DFT results

r²SCAN+U predicts that Rb2Nb6VCl18 in R-3 (at 300 K) has a frequency below which heat is carried (50%) of 31 cm-1 and a frequency below which heat is carried (90%) of 102 cm-1. HSE06 predicts that interstitial H in NdOCl in P4/nmm (remark: 4f levels left out) has a transition level above valence band (+1/-1) of 4.06 eV and a transition level below conduction band (+1/-1) of 2.00 eV. HSE06 gives SrPdTeO<sub>6</sub> in No. 149 a calculated least direct gap of 3.49 eV. r2SCAN gives HoB<sub>12</sub> (holmium dodecaboride) in No. 225 (remark: metallic, and in good metals electrons carry most of the heat) an electronic thermal conductivity by Wiedemann Franz at 300 K of 79 W/(m K), a bulk over shear modulus of 1.06, a longitudinal sound speed of 10.4 km/s, a transverse sound speed of 6.74 km/s, a mean sound speed of 7.39 km/s, a Debye temperature of 1099 K and a minimum lattice thermal conductivity of 3.3 W/(m K). Experimentally, it has a Debye temperature of 870 K (diffraction, x-ray). r2SCAN gives LaGdCu2O2Te2 in P4mm a calculated least direct gap of 1.53 eV and a calculated band gap with spin-orbit coupling of 1.33 eV. r2SCAN gives FePd9Al2 in P4/mmm an elastic constant (C11) of 224 GPa, an elastic constant (C12) of 159 GPa, an elastic constant (C13) of 166 GPa, an elastic constant (C33) of 221 GPa, an elastic constant (C44) of 89.5 GPa and an elastic constant (C66) of 87.5 GPa. r²SCAN+rVV10 gives CsLi<sub>2</sub>BS<sub>3</sub> in No. 62 a formation energy of -1.25 eV per atom. PBEsol gives the Mg-Zr-Ir-Rh compound MgZrIrRh in No. 216 a formation energy of -0.75 eV per atom.